Computed values

LaNiRu (space group Imma) by r2SCAN -> mean Bader charge on lanthanum atoms 1.21 e, mean Bader charge on nickel atoms -0.48 e, mean Bader charge on ruthenium atoms -0.73 e
Ba2AgSb (space group Fm-3m) by r2SCAN+rVV10 -> mean Bader charge on barium atoms 1.25 e, mean Bader charge on silver atoms -0.83 e, mean Bader charge on antimony atoms -1.66 e
KTl2SbI6 (space group R3) by r2SCAN+rVV10 -> mean Bader charge on potassium atoms 0.82 e, mean Bader charge on thallium atoms 0.62 e, mean Bader charge on antimony atoms 1.10 e, mean Bader charge on iodine atoms -0.53 e
Ti4Ir2In5 (space group P2/m) by r2SCAN -> mean Bader charge on titanium atoms 1.31 e, mean Bader charge on iridium atoms -1.68 e, mean Bader charge on indium atoms -0.37 e
In3Te (space group Pmmn) by r2SCAN+rVV10 -> mean Bader charge on indium atoms 0.25 e, mean Bader charge on tellurium atoms -0.74 e
EuBrCl (space group Pnma) by r2SCAN+rVV10 -> mean Bader charge on europium atoms 1.57 e, mean Bader charge on bromine atoms -0.77 e, mean Bader charge on chlorine atoms -0.80 e
AuP3 (space group Pmmn) by r2SCAN -> mean Bader charge on gold atoms -0.14 e, mean Bader charge on phosphorus atoms 0.05 e
FrRb2SiF7 (space group P4/mbm) by r2SCAN -> mean Bader charge on francium atoms 0.95 e, mean Bader charge on rubidium atoms 0.92 e, mean Bader charge on silicon atoms 3.41 e, mean Bader charge on fluorine atoms -0.88 e
Fr2PtSe2 (space group Immm) by r2SCAN+rVV10 -> mean Bader charge on francium atoms 0.77 e, mean Bader charge on platinum atoms -0.15 e, mean Bader charge on selenium atoms -0.69 e
Ba4AgIn2 (space group I4/mmm) by r2SCAN -> mean Bader charge on barium atoms 1.06 e, mean Bader charge on silver atoms -1.23 e, mean Bader charge on indium atoms -1.51 e
Cs3K(O2)3 (space group R-3c) by r2SCAN -> mean Bader charge on cesium atoms 0.85 e, mean Bader charge on potassium atoms 0.86 e, mean Bader charge on oxygen atoms -0.57 e
LiCaSn (space group P-6m2) by r2SCAN -> mean Bader charge on lithium atoms 0.85 e, mean Bader charge on calcium atoms 1.33 e, mean Bader charge on tin atoms -2.18 e
Hf3Rh2C2 (space group I4/mmm) by r2SCAN -> mean Bader charge on hafnium atoms 1.91 e, mean Bader charge on rhodium atoms -1.03 e, mean Bader charge on carbon atoms -1.84 e
NbGe (space group P213) by r2SCAN -> mean Bader charge on niobium atoms 0.86 e, mean Bader charge on germanium atoms -0.86 e
V7Ga3H2 (space group Cmmm) by r2SCAN -> mean Bader charge on vanadium atoms 0.58 e, mean Bader charge on gallium atoms -0.89 e, mean Bader charge on hydrogen atoms -0.70 e
MgFeGe2O6 (space group C2/c) by r2SCAN+U -> mean Bader charge on magnesium atoms 1.77 e, mean Bader charge on iron atoms 1.51 e, mean Bader charge on germanium atoms 2.45 e, mean Bader charge on oxygen atoms -1.36 e
Hf3CoAl3Ge2 (space group P-62m) by r2SCAN -> mean Bader charge on hafnium atoms 1.38 e, mean Bader charge on cobalt atoms -3.55 e, mean Bader charge on aluminum atoms 1.37 e, mean Bader charge on germanium atoms -2.36 e
Fe(SO4)2 (space group P1) by r2SCAN+U -> mean Bader charge on iron atoms 2.08 e, mean Bader charge on sulfur atoms 4.10 e, mean Bader charge on oxygen atoms -1.29 e
KGa(PO4)F (space group Pna21) by r2SCAN -> mean Bader charge on potassium atoms 0.89 e, mean Bader charge on gallium atoms 2.14 e, mean Bader charge on phosphorus atoms 3.89 e, mean Bader charge on oxygen atoms -1.53 e, mean Bader charge on fluorine atoms -0.79 e
LiTlAgBr3 (space group P21/m) by r2SCAN+rVV10 -> mean Bader charge on lithium atoms 0.91 e, mean Bader charge on thallium atoms 0.68 e, mean Bader charge on silver atoms 0.42 e, mean Bader charge on bromine atoms -0.67 e
CuMn4S8 (space group F-43m) by r2SCAN -> mean Bader charge on copper atoms 0.62 e, mean Bader charge on manganese atoms 1.35 e, mean Bader charge on sulfur atoms -0.75 e
Sr2Pd4GeP3 (space group P-4m2) by r2SCAN -> mean Bader charge on strontium atoms 1.41 e, mean Bader charge on palladium atoms -0.36 e, mean Bader charge on germanium atoms 0.16 e, mean Bader charge on phosphorus atoms -0.51 e
NaFeW2O8 (space group P2/c) by r2SCAN+U -> mean Bader charge on sodium atoms 0.90 e, mean Bader charge on iron atoms 1.99 e, mean Bader charge on tungsten atoms 3.16 e, mean Bader charge on oxygen atoms -1.15 e
CsTlPuTe3 (space group P21/m) by r2SCAN+rVV10 -> mean Bader charge on cesium atoms 0.78 e, mean Bader charge on thallium atoms 0.27 e, mean Bader charge on plutonium atoms 1.60 e, mean Bader charge on tellurium atoms -0.88 e